Computed values

Q: What does r²SCAN give for V₄CoGaC₂ [#187]?
A: The normalized volume derivative of the magnetic moment, (V/M)(dM/dV) is 2.65 and the modulus of hydrostatic compression is 199 GPa.

Q: What does r²SCAN give for FePt₂ [#63]?
A: The normalized volume derivative of the magnetic moment, (V/M)(dM/dV) is 0.52 and the modulus of hydrostatic compression is 227 GPa.

Task: estimate the r²SCAN result for TiCoIrGa [#216].
Answer: normalized volume derivative of the magnetic moment, (V/M)(dM/dV) 1.16 and modulus of hydrostatic compression 210 GPa

Q: What does r2SCAN+U give for Cu₃CrF₈ [#5]?
A: The normalized volume derivative of the magnetic moment, (V/M)(dM/dV) is 0.03 and the modulus of hydrostatic compression is 53.8 GPa.

Task: estimate the r²SCAN result for ScMn2C2 [Fddd].
Answer: normalized volume derivative of the magnetic moment, (V/M)(dM/dV) 2.98 and modulus of hydrostatic compression 204 GPa

Task: estimate the r²SCAN result for SrY4Mg5 [P4/mmm].
Answer: normalized volume derivative of the magnetic moment, (V/M)(dM/dV) 0.25 and modulus of hydrostatic compression 37.6 GPa

Q: What does r²SCAN give for YCrPt₆ [#123]?
A: The normalized volume derivative of the magnetic moment, (V/M)(dM/dV) is 0.64 and the modulus of hydrostatic compression is 205 GPa.

Task: estimate the r²SCAN result for Sr6NiPd [P-31c].
Answer: normalized volume derivative of the magnetic moment, (V/M)(dM/dV) 1.68 and modulus of hydrostatic compression 18.0 GPa

Task: estimate the r²SCAN result for La₂RuPt₃P₄ [#115].
Answer: normalized volume derivative of the magnetic moment, (V/M)(dM/dV) 4.77 and modulus of hydrostatic compression 153 GPa

Q: What does r²SCAN give for YFeCuSi₂ [#119]?
A: The normalized volume derivative of the magnetic moment, (V/M)(dM/dV) is 1.28 and the modulus of hydrostatic compression is 122 GPa.

Task: estimate the r²SCAN result for Ta6CoRu5 [C2/m].
Answer: normalized volume derivative of the magnetic moment, (V/M)(dM/dV) 1.10 and modulus of hydrostatic compression 256 GPa